DFT results

With r2SCAN with HSE06's shift, we obtain for amorphous In–Sn–O (33.5 at.% In, 5.4 at.% Sn and 61.1 at.% O) (remark: a learned potential made the glass) a refractive index at 633 nm of 2.163.
With r2SCAN with HSE06's shift, we obtain for amorphous SiC:H (55 at.% Si, 35 at.% C and 10 at.% H, 2.130 g/cm3) (remark: a learned potential made the glass; this method failed a lab check: refractive index) a refractive index at 633 nm of 2.859.
With r2SCAN with HSE06's shift, we obtain for amorphous Sn67Zn17In16 oxide (remark: a learned potential made the glass) a refractive index at 633 nm of 2.094.
Calculations on amorphous Si53N31H16 at 2.322 g/cm³ with r2SCAN with HSE06's shift (remark: a learned potential made the glass; this method failed a lab check: refractive index) yield a refractive index at 633 nm of 2.851.